Pm-3m NiAl(110) on I-42d AgAlTe2(110), fit 2 | r2SCAN+rVV10 | shortest distance across: 2.38 Å | interface dipole: 0.485 eV
Pm-3m Sc3InN(100) on Fddd Ag2SeO4(001) | r2SCAN+rVV10 | shortest distance across: 2.01 Å | interface dipole: -2.11 eV
film of hexagonal C(0001) on K3Sb(0001) | r2SCAN+rVV10 | shortest distance across: 2.95 Å | interface dipole: 1.69 eV
film of NbSe2(0001) on V2O5(001) | r2SCAN+rVV10 | shortest distance across: 3.05 Å | interface dipole: -1.47 eV
film of InP(100) on AgCl(100) | r2SCAN+rVV10 | shortest distance across: 2.40 Å
film of TaB2(10-12) on PbSe(100) | r2SCAN+rVV10 | shortest distance across: 2.63 Å
P-3m1 Sb2Te(0001) on R-3m GeSb2Te4(0001) | r2SCAN+rVV10 | shortest distance across: 3.54 Å
P63/mmc Ti(0001) on I41md TaAs(001) | r2SCAN+rVV10 | shortest distance across: 2.63 Å